DFT (r2SCAN) predicts that a (100)-oriented surface of YPt₂Cu intermetallic (space group I4/mmm) (6.1 Å film) has a nearest-neighbor distance averaged over all atoms of 2.779 Å, a distance between the top and bottom atomic planes of the slab of 4.509 Å and a minimum nearest-neighbour distance of 2.719 Å.
r2SCAN+rVV10 predicts that the ruthenium osmium phosphide RuOsP₄ (space group P2/m) has a ρ of 7.87 g/cm³, an energy above the lowest-energy combination of other phases of 0 meV atom⁻¹ and an E_coh of 5.55 eV/atom.
r2SCAN+U gives CaMnSnO4 (space group Imma) (at 300 K) a median mean free path (MFP) of heat-conducting phonons of 41 nm, a median velocity of the phonons responsible for heat conduction of 3.3 km/s and a median phonon scattering time for heat-carrying modes of 11 ps.
PBEsol+U gives MgCdZn2S4 (space group I-4m2) an average DOS within approximately ±0.2 eV of the Fermi level of 0.029 states/eV per atom.